Computed values

WZ InAs, carbon-on-arsenic substitution (C_As) by DFT-HSE06 => transition level above valence band (0/-1) 0.04 eV, transition level below conduction band (0/-1) 0.43 eV
LaSb3Te6 in P21/m, interstitial Sb by DFT-HSE06 => transition level above valence band (+3/+1) 0.38 eV, transition level below conduction band (+3/+1) 0.46 eV
InSbS3 in Pnma, antimony vacancy defect (Vac_Sb) by DFT-HSE06 (remark: further charges may be stable) => transition level above valence band (+3/+1) 0.56 eV, transition level below conduction band (+3/+1) 1.59 eV, transition level above valence band (+1/-1) 1.16 eV, transition level below conduction band (+1/-1) 0.99 eV, transition level above valence band (-1/-3) 1.30 eV, transition level below conduction band (-1/-3) 0.84 eV
Cu2ZnSiTe3S in Cm, fluorine-on-tellurium substitution (F_Te), site at 0.62 0 0.21, multiplicity 2, Wyckoff letter a by DD-RSH-CAM => transition level above valence band (+1/0) 1.27 eV, transition level below conduction band (+1/0) 0.02 eV
La3BeAlS7 (lanthanum beryllium aluminum sulfide) in P6_3, lithium-on-beryllium substitution (Li_Be) by r2SCAN with HSE06 band edges => transition level above valence band (+1/0) 0.51 eV, transition level below conduction band (+1/0) 2.49 eV, transition level above valence band (0/-1) 0.56 eV, transition level below conduction band (0/-1) 2.44 eV
Bi4In2S9 (bismuth indium sulfide) in P-3c1, bismuth vacancy defect (Vac_Bi), Wyckoff 4d, x = 1/3, y = 2/3, z = 0.02 by r2SCAN+rVV10 with HSE06 band edges (remark: further charges may be stable) => transition level above valence band (+1/-1) 0.30 eV, transition level below conduction band (+1/-1) 0.96 eV, transition level above valence band (-1/-3) 0.35 eV, transition level below conduction band (-1/-3) 0.90 eV
Ba5SnTe6 (barium tin telluride) in C2/m, tin on the tellurium site (Sn_Te), on the 4i (0.26, 0, 0.74) site by DD-RSH-CAM (remark: further charges may be stable) => transition level above valence band (+4/+2) 1.23 eV, transition level below conduction band (+4/+2) 1.32 eV, transition level above valence band (+2/0) 1.38 eV, transition level below conduction band (+2/0) 1.17 eV, transition level above valence band (0/-1) 1.57 eV, transition level below conduction band (0/-1) 0.98 eV
wurtzite GaN in P6_3mc, vacancy–boron defect pair (Vac_Ga–B_Ga) by DFT-HSE06 (remark: B_Ga–v_Ga can rearrange into a lower defect) => transition level above valence band (+1/0) 0.75 eV, transition level below conduction band (+1/0) 2.45 eV, transition level above valence band (0/-1) 1.39 eV, transition level below conduction band (0/-1) 1.81 eV, transition level above valence band (-1/-2) 1.84 eV, transition level below conduction band (-1/-2) 1.35 eV
orthorhombic BeSiN2 in Pna2_1, silicon on the beryllium site (Si_Be) by r2SCAN with HSE06 band edges (remark: further charges may be stable) => transition level above valence band (+2/0) 4.76 eV, transition level below conduction band (+2/0) 1.74 eV
CaZrV2O8 (calcium zirconium vanadium oxide) in I-4m2, nitrogen-on-oxygen substitution (N_O), on the 8i (0.2, 0, 0.66) site by r2SCAN with HSE06 band edges (remark: further charges may be stable) => transition level above valence band (+3/+1) 1.40 eV, transition level below conduction band (+3/+1) 2.58 eV, transition level above valence band (+1/0) 1.50 eV, transition level below conduction band (+1/0) 2.48 eV, transition level above valence band (0/-1) 1.94 eV, transition level below conduction band (0/-1) 2.04 eV
rutile TiO2 in P42/mnm, Ga on Ti's site next to Nb on Ti's site by DFT-HSE06 (remark: sensitive to the host's soft mode) => transition level above valence band (+1/0) 0.30 eV, transition level below conduction band (+1/0) 3.09 eV, transition level above valence band (0/-1) 3.08 eV, transition level below conduction band (0/-1) 0.31 eV
CuNb3O8 (copper niobium oxide) in P2_1/c, carbon-on-oxygen substitution (C_O), crystallographic site 4e, x/a = 0.35, y/b = 0.6, z/c = 0.54 by r2SCAN with HSE06 band edges (remark: further charges may be stable) => transition level above valence band (0/-2) 0.44 eV, transition level below conduction band (0/-2) 1.33 eV